Calculated properties

Compound	Symmetry	Functional	Remark	net magnetization [μ_B/atom]
KTaMoO₆	Cmm2, no. 35	r²SCAN	-	0.0
Li₂Lu₃P₄	R3̄m, no. 166	r²SCAN+rVV10	-	0.0
Cs₃FeS₅	C2/m, no. 12	r²SCAN+rVV10	-	0.0
Nb3Au	Pm-3n	r²SCAN	the magnetic order is undecided	0.2